{"formula": "TaCr intermetallic", "sg": "Pm-3m", "xc": "DFT-r2SCAN", "average linear CTE at 300 K [×10⁻⁶ K⁻¹]": 6.373, "Grüneisen constant γ at 300 K": 1.664, "constant-pressure heat capacity (Cp) at 300 K [J/(mol K)]": 48.04, "298.15 K entropy [J/(mol K)]": 61.22}
{"formula": "zircon-type LuVO4", "sg": "I41/amd", "xc": "DFT-PBEsol", "average linear CTE at 300 K [×10⁻⁶ K⁻¹]": 3.872, "Grüneisen constant γ at 300 K": 0.697, "constant-pressure heat capacity (Cp) at 300 K [J/(mol K)]": 112.20, "298.15 K entropy [J/(mol K)]": 122.34, "observed": "linear thermal expansion coefficient 6.34 10⁻⁶/K (zircon, 298 to 1273 K, average over axes, high-temperature XRD)"}
{"formula": "Y3ScS4 (yttrium scandium sulfide)", "sg": "Pm-3m", "xc": "DFT-PBEsol", "average linear CTE at 300 K [×10⁻⁶ K⁻¹]": 12.09, "Grüneisen constant γ at 300 K": 1.942, "constant-pressure heat capacity (Cp) at 300 K [J/(mol K)]": 188.40, "298.15 K entropy [J/(mol K)]": 235.92}
{"formula": "Na2Cs intermetallic", "sg": "P6_3/mmc", "xc": "DFT-PBEsol", "remark": "doubtful", "average linear CTE at 300 K [×10⁻⁶ K⁻¹]": 60.63, "Grüneisen constant γ at 300 K": 1.112, "constant-pressure heat capacity (Cp) at 300 K [J/(mol K)]": 80.13, "298.15 K entropy [J/(mol K)]": 174.27}
{"formula": "CdMgGe2P4", "sg": "I-4", "xc": "PET-OMAD-S (machine-learned potential)", "average linear CTE at 300 K [×10⁻⁶ K⁻¹]": 4.576, "Grüneisen constant γ at 300 K": 0.573, "constant-pressure heat capacity (Cp) at 300 K [J/(mol K)]": 177.04, "298.15 K entropy [J/(mol K)]": 228.80}
{"formula": "zinc-blende InP", "xc": "PET-OMAD-S (machine-learned potential)", "average linear CTE at 300 K [×10⁻⁶ K⁻¹]": 3.995, "Grüneisen constant γ at 300 K": 0.518, "constant-pressure heat capacity (Cp) at 300 K [J/(mol K)]": 45.26, "298.15 K entropy [J/(mol K)]": 64.14, "observed": "linear thermal expansion coefficient 4.5 10⁻⁶/K (300 K), Grüneisen parameter 0.6 (high-temperature value, thermal expansion), heat capacity 45.4 J/(mol K) (cubic, 300 K), standard entropy 59.8 J/(mol K) (298 K)"}
{"formula": "rock-salt YS", "xc": "DFT-PBEsol", "average linear CTE at 300 K [×10⁻⁶ K⁻¹]": 11.14, "Grüneisen constant γ at 300 K": 1.851, "constant-pressure heat capacity (Cp) at 300 K [J/(mol K)]": 46.96, "298.15 K entropy [J/(mol K)]": 59.18}
{"formula": "CaMgTe2 (calcium magnesium telluride)", "sg": "P4/mmm", "xc": "DFT-PBEsol", "average linear CTE at 300 K [×10⁻⁶ K⁻¹]": 21.69, "Grüneisen constant γ at 300 K": 2.064, "constant-pressure heat capacity (Cp) at 300 K [J/(mol K)]": 100.36, "298.15 K entropy [J/(mol K)]": 168.20}